According to r²SCAN, TlP5 [Pmc21] has a largest clamped film e31f of 0.25 C/m² and a largest harvesting figure of 0.5 GPa.